Computed values

Sc3SiN in Cmcm
functional: r²SCAN
theoretical density: 3.58 g/cm^3
decomposition energy (negative if stable): 72 meV/atom
atomization energy per atom: 5.55 eV per atom
density of states at the Fermi level: 0.58 per eV per atom

amorphous Ge24Se76
functional: r2SCAN+rVV10
remark: a learned potential made the glass
mass per unit volume: 4.12 g/cm^3

NdGa6 in P4/nbm
functional: r²SCAN
theoretical density: 6.79 g/cm^3

Ga3ZnTh2 in Fmmm
functional: r²SCAN
theoretical density: 9.21 g/cm^3
decomposition energy (negative if stable): -9 meV/atom
atomization energy per atom: 4.31 eV per atom
density of states at the Fermi level: 0.39 per eV per atom

Ta2O5 in C2
functional: r²SCAN
theoretical density: 9.34 g/cm^3
decomposition energy (negative if stable): 413 meV/atom
atomization energy per atom: 6.98 eV per atom
experiment: Ta2O5 (orthorhombic): density = 8.27 g/cm³; Ta2O5 (rhombic): cohesive energy = 7.1745 eV per atom (0 K)

CaAgI3 in C2/m
functional: r²SCAN
theoretical density: 4.31 g/cm^3
decomposition energy (negative if stable): 13 meV/atom
atomization energy per atom: 2.98 eV per atom

Ti7N9 in P4/mmm
functional: r²SCAN
theoretical density: 4.78 g/cm^3
decomposition energy (negative if stable): 90 meV/atom
atomization energy per atom: 6.39 eV per atom
density of states at the Fermi level: 0.42 per eV per atom

Mg5Si6 in C2/m, no spin
functional: r²SCAN
theoretical density: 2.44 g/cm^3
atomization energy per atom: 3.25 eV per atom
density of states at the Fermi level: 0.318 per eV per atom

Fe10O13(OH)2Br2 in C2
functional: r2SCAN+U+rVV10
theoretical density: 4.09 g/cm^3
decomposition energy (negative if stable): 58 meV/atom

AlH2P3O10·2H2O in P2/c
functional: r2SCAN+rVV10
theoretical density: 2.42 g/cm^3
experiment: Al(H2PO4)3 (phase not stated): density = 2.19 g/cm³ (powder, 298 K)

Mg2CaN2 in P-3m1
functional: r2SCAN+rVV10
theoretical density: 2.99 g/cm^3
decomposition energy (negative if stable): -56 meV/atom
atomization energy per atom: 4.12 eV per atom

WTiInN2 in P4mm
functional: r²SCAN
theoretical density: 8.97 g/cm^3
atomization energy per atom: 5.84 eV per atom
density of states at the Fermi level: 0.32 per eV per atom

amorphous In42Zn33Sn25 oxide
functional: r2SCAN+rVV10
remark: a learned potential made the glass
density (d): 6.515 g/cm^3
Young's modulus: 108.984 GPa
avg. CN of cations: 5.272
average bond distance: 2.088 Å
formation energy: -1.717 eV per atom

In3TlS5 in C2/m
functional: r2SCAN+rVV10
theoretical density: 5.52 g/cm^3
decomposition energy (negative if stable): -7 meV/atom
atomization energy per atom: 3.59 eV per atom

hydrogenated amorphous silicon, with 10% H
functional: r2SCAN+rVV10
remark: a learned potential made the glass
ρ: 2.16 g/cm^3

Bi3GaBa2 in Pmm2
functional: r2SCAN+rVV10
theoretical density: 7.24 g/cm^3